r2SCAN+rVV10 run on GaS2Te3Y6 [C2/m, no. 12] finished: unscreened plasma energy of free electrons = 3.62 eV, least unscreened plasma energy over polarisations = 2.51 eV, lowest plasmon = 16.28 eV, sunlight absorbed by an opaque piece = 59 %, daylight through a 10 nm film = 50 %, width of hyperbolic range = 0.26 eV
r2SCAN+rVV10 run on Sc4SnTe3 [I4/mmm, no. 139] finished: unscreened plasma energy of free electrons = 3.86 eV, least unscreened plasma energy over polarisations = 3.43 eV, lowest plasmon = 16.24 eV, sunlight absorbed by an opaque piece = 58 %, daylight through a 10 nm film = 39 %, width of hyperbolic range = 0.00 eV
r²SCAN run on Pd6ZnAl5 [Immm] finished: unscreened plasma energy of free electrons = 7.82 eV, least unscreened plasma energy over polarisations = 7.64 eV, lowest plasmon = 18.25 eV, plasmonic quality −ε1/ε2 at 633 nm = 5.0, sunlight absorbed by an opaque piece = 23 %, daylight through a 10 nm film = 71 %
r²SCAN run on Ni2CuZn4 [I4/mmm] finished: unscreened plasma energy of free electrons = 5.69 eV, least unscreened plasma energy over polarisations = 4.32 eV, lowest plasmon = 13.26 eV, plasmonic quality −ε1/ε2 at 633 nm = 0.30, sunlight absorbed by an opaque piece = 32 %, daylight through a 10 nm film = 29 %
r²SCAN run on Ga3NbRh4 [Pmma, no. 51] finished: unscreened plasma energy of free electrons = 3.07 eV, least unscreened plasma energy over polarisations = 1.77 eV, lowest plasmon = 18.18 eV, sunlight absorbed by an opaque piece = 46 %, daylight through a 10 nm film = 24 %, width of hyperbolic range = 0.00 eV
r²SCAN run on CuNiV2 [P4/mmm, no. 123] finished: unscreened plasma energy of free electrons = 4.20 eV, least unscreened plasma energy over polarisations = 3.88 eV, lowest plasmon = 14.14 eV, plasmonic quality −ε1/ε2 at 633 nm = 0.07, sunlight absorbed by an opaque piece = 38 %, daylight through a 10 nm film = 21 %
r²SCAN run on NaPd5As2 [Immm] finished: unscreened plasma energy of free electrons = 3.61 eV, least unscreened plasma energy over polarisations = 2.90 eV, lowest plasmon = 14.60 eV, plasmonic quality −ε1/ε2 at 633 nm = 0.24, sunlight absorbed by an opaque piece = 42 %, daylight through a 10 nm film = 32 %
r²SCAN run on Au5Mg4Y [P4/mmm, no. 123] finished: unscreened plasma energy of free electrons = 6.91 eV, least unscreened plasma energy over polarisations = 6.46 eV, plasmonic quality −ε1/ε2 at 633 nm = 1.1, sunlight absorbed by an opaque piece = 20 %, daylight through a 10 nm film = 26 %, width of hyperbolic range = 0.00 eV
r²SCAN run on IrRh2Zr [P4/mmm, no. 123] finished: unscreened plasma energy of free electrons = 6.24 eV, least unscreened plasma energy over polarisations = 6.04 eV, lowest plasmon = 9.94 eV, plasmonic quality −ε1/ε2 at 633 nm = 0.22, sunlight absorbed by an opaque piece = 37 %, daylight through a 10 nm film = 25 %
r²SCAN run on GaPt5Ti [P4/mmm, no. 123] finished: unscreened plasma energy of free electrons = 4.09 eV, least unscreened plasma energy over polarisations = 3.07 eV, lowest plasmon = 22.89 eV, sunlight absorbed by an opaque piece = 40 %, daylight through a 10 nm film = 8 %, width of hyperbolic range = 0.03 eV
r²SCAN run on GeNb2Ru5 [Pbam, no. 55] finished: unscreened plasma energy of free electrons = 3.43 eV, least unscreened plasma energy over polarisations = 2.66 eV, sunlight absorbed by an opaque piece = 41 %, daylight through a 10 nm film = 11 %, width of hyperbolic range = 0.00 eV, mean interband ε2 from 800 to 2500 nm = 38
r2SCAN+rVV10 run on Ba2CuF2Te2 [P-4m2, no. 115] finished: unscreened plasma energy of free electrons = 2.13 eV, least unscreened plasma energy over polarisations = 0.44 eV, lowest plasmon = 1.06 eV, width of clear window above plasmon = 0.30 eV, sunlight absorbed by an opaque piece = 78 %, daylight through a 10 nm film = 82 %